First-principles data

| Crystal | Space group | Functional | Result |
|---|---|---|---|
| SrPdTeO₆ | #149 | r²SCAN | Vzz(Sr) -6.52 ×10²¹ V/m²; ηQ(Sr) 0.00; magnitude of CQ(Sr) 48.1 MHz; highest-frequency Sr NQR line 8.02 MHz; Vzz(Te) 5.25 ×10²¹ V/m²; ηQ(Te) 0.00 |
| V₈Ga₂C₃N₃ | #164 | r²SCAN | Vzz(Ga) -13.7 ×10²¹ V/m²; ηQ(Ga) 0.05; magnitude of CQ(Ga) 56.8 MHz; highest-frequency Ga NQR line 28.4 MHz |
| hexagonal Rb₂GeF₆ | #186 | r²SCAN | Vzz(Ge) 0.42 ×10²¹ V/m²; ηQ(Ge) 0.00; magnitude of CQ(Ge) 1.97 MHz; highest-frequency Ge NQR line 0.329 MHz |
| KFeRhS₃ | #11 | r²SCAN | Vzz(Rh) 1.36 ×10²¹ V/m²; ηQ(Rh) 0.70 |
| Y₇In | #225 | r²SCAN | Vzz(In) 0.00 ×10²¹ V/m² |
| RbCrP2Se4S3 | C2 | r2SCAN+rVV10 | Vzz(Rb) 3.25 ×10²¹ V/m²; ηQ(Rb) 0.62; magnitude of CQ(Rb) 10.5 MHz; highest-frequency Rb NQR line 5.57 MHz; Vzz(Cr) -0.42 ×10²¹ V/m²; ηQ(Cr) 0.08 |
| Gd₃Mn₂C₆ | #176 | r²SCAN | Vzz(Gd) 2.91 ×10²¹ V/m²; ηQ(Gd) 0.35; magnitude of CQ(Gd) 89.5 MHz; highest-frequency Gd NQR line 45.6 MHz |
| CaCuSn | #62 | r²SCAN | Vzz(Ca) 0.56 ×10²¹ V/m²; ηQ(Ca) 0.27; magnitude of CQ(Ca) 0.549 MHz; highest-frequency Ca NQR line 0.117 MHz; Vzz(Cu) 2.19 ×10²¹ V/m²; ηQ(Cu) 0.16 |